{"compound": "Cs1 Ir1 Se2", "space_group": "#194", "method": "DFT (PBEsol)", "energy of formation [eV/atom]": -0.62}
{"compound": "Cd1 Cu2 Ge1 S2 Se2", "space_group": "#5", "method": "r2SCAN meta-GGA", "remark": "signs depend on the cell's orientation", "piezoelectric stress coefficient (e34) [C/m²]": -0.13, "piezoelectric stress coefficient (e36) [C/m²]": -0.13}
{"compound": "Ga1 O6 Te1 Y1", "space_group": "#163", "system": "(10-12) surface plane", "method": "r2SCAN meta-GGA", "surface energy [J/m2]": 1.23}
{"compound": "F3 Rb2", "space_group": "#36", "method": "r2SCAN shifted to the HSE06 gap", "refractive index at long wavelengths": 1.66, "electronic permittivity": 2.74, "refractive index at 589 nm": 1.97, "birefringence at long wavelengths": 0.595, "birefringence at 589 nm": 1.291, "onset of direct absorption at 1 per μm [eV]": 2.44}